* Sr2Sc2O5 (C2/m), at 5 GPa: r2SCAN maximum distance from Sr to its first-shell neighbors 2.644 Å, volumetric change -8.366 %